When amorphous Zr50Mo38N12 is calculated with DFT (r2SCAN) (remark: a learned potential made the glass; some cells are partly ordered; this method failed its lab check), the κ_total(600 K) is 10.1 W/mK.